Calculations on VNO2F6 (space group Cmmm) with PET-OMat-S+D3(BJ) (machine-learned potential) yield a lowest Γ-point phonon frequency excluding acoustic modes (imaginary reported as negative) of 56.13 cm^-1.

With r2SCAN meta-GGA, we obtain for melt-quenched amorphous cobalt-iron-boron (66 at.% Co, 22 at.% Fe and 12 at.% B) (remark: a learned potential made the glass) a density ρ of 8.282 g cm⁻³, a mean coordination number ⟨r⟩ of 12.34, an average bond distance of 2.465 angstrom and a formation energy of 0.048 eV atom⁻¹.

With r2SCAN meta-GGA, we obtain for AgZn4Ga4 (space group I4/mmm) a calculated VBM–CBM gap of 0.00 eV.

With r2SCAN meta-GGA, we obtain for NbRh4Pt4 (space group I4/mmm) an imaginary dielectric function ε2 (interband only) at 3 eV of 24 and an imaginary dielectric function ε2 (interband only) at 5 eV of 6.5.

Calculations on Cu2SnTe3(010) [Imm2] covered by HfN(100) [Fm-3m] with r2SCAN+rVV10 yield a work of separation W_sep of 1.22 J/m2, a shortest distance across the interface of 2.81 angstrom and a contact potential of -2.30 eV.

With r2SCAN meta-GGA, we obtain for W2Ir2PtB5 (space group Imm2) an imaginary dielectric function ε2 (interband only) at 3 eV of 19 and an imaginary dielectric function ε2 (interband only) at 5 eV of 11.

With r2SCAN+D4, we obtain for the (10-14) face of Bi4GeSe7 (space group P-3m1) a γ_surf of 0.40 J/m2.

With r2SCAN meta-GGA, we obtain for Ba6Y2W3O18 (space group R-3m) (T = 600 K) a CV per unit volume of 2.63 MJ/(m³ K).

With r2SCAN meta-GGA, we obtain for La3IrAg2 (space group Cmmm) a real dielectric function ε1(633 nm) of 0.43 and an Im(ε) at 633 nm of 15.

Calculations on interstitial K (K_i) in alpha-potassium hydrogen difluoride (space group I4/mcm) (at the defect's most favorable μ limit) with r2SCAN with HSE06 band edges yield a formation energy (charge +1, Fermi level at VBM) of -3.04 eV and a formation energy (charge 0, Fermi level at VBM) of 6.14 eV.

Calculations on a RuAl(111) [Pm-3m]/V2O5(001) [P2_1/m] Schottky contact with r2SCAN+rVV10 with HSE06 band edges (remark: this method failed a lab check: a barrier's change between two metals on one substrate) yield an Ec − EF at the interface of 0.30 eV and an EF − Ev at the interface of 2.53 eV.

With r2SCAN meta-GGA, we obtain for Ra2ReF8 (space group C2/m) a formation energy relative to the convex hull of 53 meV/atom, a cohesive energy (E_coh) of 4.90 eV atom⁻¹, a density ρ of 6.09 g cm⁻³ and a formation enthalpy with spin-orbit coupling of -3.305 eV atom⁻¹.